First-principles data

Task: estimate the optPBE-vdW result for CaRhF₆ in R3̄.
Answer: magnetic moment 1.00 μB/formula unit

Q: What does r2SCAN meta-GGA give for RuInF₆ in R3̄m (remark: not the ground state)?
A: The total spin moment is 3.00 μB/formula unit.

Task: estimate the MVS result for TiMnFePt in Pmmm (remark: doubtful; another spin order may be lower).
Answer: total magnetic moment 4.87 μB/formula unit

Q: What does r2SCAN meta-GGA give for KBa₂RuNb₂O₉ in P6₃/mmc?
A: The magnetic moment is 0.00 μB/formula unit.

Task: estimate the DFT-LDA result for HgCr₂O₄ in I4₁/amd.
Answer: magnetic moment 0.00 μB/formula unit

Task: estimate the r2SCAN meta-GGA result for La₂Rh₃Zn₁₄ in R3̄m.
Answer: magnetic moment 0.00 μB/formula unit

Task: estimate the r2SCAN meta-GGA result for SrLuTe2 in R-3m.
Answer: total magnetization 0.00 μB per formula unit

Q: What does r2SCAN meta-GGA give for Li₂Hf₆CON₆ in Fm3̄m?
A: The net magnetic moment is 0.00 μB per formula unit.

Task: estimate the r2SCAN meta-GGA result for TiAu2 in I4/mmm.
Answer: magnetic moment 0.00 μB/formula unit

Q: What does r2SCAN meta-GGA give for Nb₃N₂ in R3̄c?
A: The M_tot per f.u. is 0.00 Bohr magnetons.

Q: What does GGA-PBEsol give for K2BiRuO6 in Fm-3m (remark: another spin order may be lower)?
A: The total magnetic moment is 1.00 μB per formula unit.

Task: estimate the PBE0 result for CsHBr₂ in I4/mcm.
Answer: M_tot per f.u. 0.00 Bohr magnetons

Task: estimate the DFT-LDA result for Fe₂Co₃Cu₃ in P4̄m2 (remark: another spin order may be lower).
Answer: M_tot per f.u. 9.67 Bohr magnetons

Task: estimate the HSEsol result for Nb3WCo2 in P4/mmm (remark: another spin order may be lower).
Answer: magnetic moment 3.40 μB/formula unit

Task: estimate the r2SCAN+U result for SrLa₃Fe₄O₁₂ in Pm.
Answer: total spin moment 0.00 μB/formula unit

Task: estimate the r2SCAN+U result for FeTiF₇ in I4₁22.
Answer: net moment 0.00 μB/formula unit